Computed values

Au8CuMg2 (Immm, no. 71) by DFT (r2SCAN) → energy above the convex hull 51 meV atom⁻¹, atomization energy per atom 3.41 eV atom⁻¹, electronic DOS g(E_F) 0.28 per eV per atom, γ_band 7.3 mJ/(mol K²), calculated density 14.67 g/cm3, heat of formation with spin-orbit effects included -0.264 eV atom⁻¹
CuMgSb (P6_3/mmc, no. 194) by DFT (r2SCAN) → energy above the convex hull 186 meV atom⁻¹, atomization energy per atom 2.87 eV atom⁻¹, electronic DOS g(E_F) 0.11 per eV per atom, γ_band 0.75 mJ/(mol K²), calculated density 5.69 g/cm3, heat of formation with spin-orbit effects included -0.150 eV atom⁻¹